Calculated properties

TiSiO4 (space group Cmmm) | TPSS | conventional cell volume (12 atoms): 111.1 Å³
Cu3Au-type Au₃Pd | PBE+D3 | unit cell volume: 66.20 Å³ | number of formula units Z: 1